1. rhombohedral silver aluminum oxide (Ag3AlO3) (No. 155): SevenNet-0 (machine-learned potential) conventional cell volume (hexagonal axes) 319.7 Å³, number of atoms in the cell 21